## Ga2TeS (P3m1), ordered P3m1 structure with 17% unlike-atom pairs
rev-vdW-DF2 results
energy measured from that of the P-3m1 ordering with an unlike-pair fraction of 0%: 0.385 meV atom⁻¹